1. brannerite-type CuV2O6 (C2/m): HSE calculated VBM–CBM gap 3.27 eV
2. tetragonal ZrOTe (P4/nmm, tetragonal), substitutional chlorine impurity at the oxygen site, under the most favorable growth conditions for the defect: r²SCAN+rVV10 with HSE06 band edges (remark: further charges may be stable) formation energy for E$_F$ in the middle of the band gap 2.50 eV